- Al2PAs (P3m1, no. 156): DFT (LDA) volume of the unit cell 84.79 Å³, number of formula units Z 1
- LaTaO4 (I41/a, no. 88): DFT-PBEsol unit-cell volume 331.4 Å³, number of formula units Z 4, volume per atom 13.81 Å³
- BAs (P63/mmc, no. 194): GFN1-xTB (tight binding) cell volume V 68.65 Å³, number of formula units Z 2, volume per atom 17.16 Å³
- CuAu-type InGaP2: DFT-r2SCAN conventional cell volume 91.45 Å³, number of formula units Z 1, volume per atom 22.86 Å³
- ZnSiN2 (R3m, no. 160): DFT-PBE conventional cell volume (hexagonal axes, 12 atoms) 129.4 Å³
- CaThIr (F-43m, no. 216): r2SCAN+rVV10 cell volume (12 atoms) 323.8 Å³, volume per atom 26.98 Å³
- LiMoP2O8 (P21/c, no. 14): DFT-PBE unit-cell volume 299.1 Å³, number of atoms in the cell 24
- KCu2H3O2(SeO4)2 (C2/m): DFT-r2SCAN cell volume 409.7 Å³, number of atoms in the cell 36, volume per atom 11.38 Å³